Simulation summary

[HSE06] CaNb2S6 (No. 12): unit cell volume (18 atoms) = 438.0 Å³
[PBEsol] YNi2Al (No. 123): volume of the conventional unit cell = 59.78 Å³, number of atoms in the cell = 4, volume per atom = 14.95 Å³
[r2SCAN] Y2PdIn (No. 225): cell volume (16 atoms) = 386.7 Å³
[r2SCAN] Y3ThN4 (No. 65): unit cell volume (16 atoms) = 246.2 Å³
[r²SCAN+U] ZnMnIrO6 (P-31c): volume of the conventional unit cell (Z = 2) = 187.6 Å³, volume per atom = 10.42 Å³
[HSE06] MgSiSb2 (No. 122): unit cell volume = 481.0 Å³, number of formula units Z = 4
[MACE-MPA-0 (machine-learned potential)] CaLa2CrO6 (No. 148): unit cell volume (hexagonal axes) = 406.7 Å³, number of formula units Z = 3
[MACE-MPA-0 (machine-learned potential)] Ba4Zr3PbO12 (Im-3m): volume of the unit cell = 626.5 Å³, number of atoms in the cell = 40
[r²SCAN+rVV10] Nd5Sb4Te (No. 87): unit cell volume = 644.4 Å³, number of formula units Z = 2
[r2SCAN] Mn2FeAl4Si2 (No. 139): volume of the unit cell (18 atoms) = 217.8 Å³
[MACE-MPA-0 (machine-learned potential)] Cs2SiCl6 (No. 225): cell volume (Z = 4) = 1139 Å³, volume per atom = 31.64 Å³
[PET-MAD-S 1.6 (machine-learned potential)] Hf3Sn (No. 63): volume of the unit cell (16 atoms) = 343.8 Å³
[mBEEF] TaAu (P4/mmm): volume of the conventional unit cell = 33.42 Å³, number of atoms in the cell = 2, volume per atom = 16.71 Å³
[r2SCAN] CsVO3 (No. 57): unit cell volume = 388.2 Å³, number of atoms in the cell = 20
[HSE12s] Sr2Ti2O5 (No. 123): unit-cell volume = 115.0 Å³, number of formula units Z = 1
[r2SCAN] SrCuInS3 (No. 11): unit cell volume (Z = 2) = 261.0 Å³, volume per atom = 21.75 Å³
[r²SCAN+U] SrMnWO6 (F-43m): cell volume V = 436.0 Å³, number of formula units Z = 4
[PBEsol] IrRe3 (No. 221): volume of the unit cell (4 atoms) = 57.46 Å³
[r2SCAN] half-Heusler LiMgSb: volume of the unit cell = 291.8 Å³, number of formula units Z = 4
[r2SCAN] Zn2Ge2Bi3As (No. 5): volume of the unit cell = 465.2 Å³, number of formula units Z = 2, volume per atom = 29.07 Å³
[r2SCAN] YBeSi3 (I4mm): volume of the unit cell (Z = 2) = 163.2 Å³
[PBEsol+U] Sr3MgO4 (Pm-3m): unit cell volume (Z = 1) = 123.3 Å³
[HSE06] LaYNb2O2N4 (No. 26): cell volume V (Z = 2) = 255.2 Å³
[r²SCAN+rVV10] Cs3Cu2Br5 (Cmcm): unit-cell volume = 1415 Å³, number of formula units Z = 4, volume per atom = 35.37 Å³
[r2SCAN] ZrF4 (P42/m): volume of the conventional unit cell (40 atoms) = 484.4 Å³
[SevenNet-0 (machine-learned potential)] ThB6 (No. 221): unit cell volume = 69.41 Å³, number of formula units Z = 1, volume per atom = 9.915 Å³
[PET-OMat-S (machine-learned potential)] TiVGe2 (Pmmm): unit-cell volume = 61.51 Å³, number of atoms in the cell = 4
[HSE06] Cs3NbS4 (No. 62): cell volume V = 1194 Å³, number of atoms in the cell = 32
[PBEsol] TiVMoN3 (No. 156): cell volume V = 55.31 Å³, number of formula units Z = 1
[r2SCAN] BaCrS2 (No. 129): unit-cell volume (8 atoms) = 195.0 Å³
[LDA] MgCoNi2B (No. 123): conventional cell volume = 53.23 Å³, number of atoms in the cell = 5, volume per atom = 10.65 Å³
[r²SCAN+rVV10] BaMg2ZnSe4 (No. 63): conventional cell volume = 769.6 Å³, number of formula units Z = 4